r2SCAN meta-GGA predicts that tetragonal W2SiP in P4mm, tetragonal has a DOS(E_F) of 0.27 per eV per atom. r2SCAN meta-GGA predicts that YZn2In in Pmma has a DOS(E_F) of 0.33 per eV per atom. r2SCAN meta-GGA gives alpha-CaGe2 a DOS(E_F) of 0.093 per eV per atom. r2SCAN meta-GGA gives tetragonal SrCuIn5 in P4/mmm, tetragonal a DOS(E_F) of 0.46 per eV per atom. r2SCAN meta-GGA gives Y3Ni3Si in C2/m a DOS(E_F) of 0.75 per eV per atom. r²SCAN+U predicts that rhombohedral EuMoF6 in R-3, rhombohedral has a DOS(E_F) of 0.43 per eV per atom. r2SCAN meta-GGA predicts that monoclinic Pt3Sn4 in C2/m, monoclinic has a DOS(E_F) of 0.30 per eV per atom. r²SCAN+U predicts that monoclinic Li3Mn2Cl8 in C2/m, monoclinic has a DOS(E_F) of 0.43 per eV per atom.